Calculated properties

Q: What does revPBE give for B1 RbCl?
A: The highest phonon at Γ with LO-TO splitting is 150 cm⁻¹ and the LO phonon at Γ is 150 cm⁻¹.
Experimentally, it has a zone-centre LO phonon of 173 cm⁻¹ (infrared reflectivity oscillator fit).

Q: What does PBE+D3 give for tetragonal MgF2?
A: The highest phonon at Γ with LO-TO splitting is 601 cm⁻¹.

Task: estimate the PBEsol result for pyrochlore Ti2Y2O7 (Fd-3m, no. 227).
Answer: highest phonon at Γ with LO-TO splitting 772 cm⁻¹

Q: What does RPBE give for V2GeC (P63/mmc, no. 194) (remark: the same as without the splitting, since it is a metal in RPBE)?
A: The highest phonon at Γ with LO-TO splitting is 660 cm⁻¹.

Q: What does revPBE+D3 give for Mg2Si (Fm-3m)?
A: The highest phonon at Γ with LO-TO splitting is 367 cm⁻¹ and the LO phonon at Γ is 367 cm⁻¹.
Measurements on Mg2Si (Fm-3m) find a zone-centre LO phonon of 350 cm⁻¹ (300 K, free-carrier Drude term subtracted, dispersive Fourier reflection spectroscopy).

Q: What does PBE0 give for delafossite CuLaO2 (R-3m, no. 166)?
A: The highest phonon at Γ with LO-TO splitting is 701 cm⁻¹.

Task: estimate the r²SCAN+rVV10 result for α-BeO.
Answer: highest phonon at Γ with LO-TO splitting 1117 cm⁻¹
In experiments on it, the zone-centre LO phonon is 1095 cm⁻¹ (wurtzite (bromellite), A1).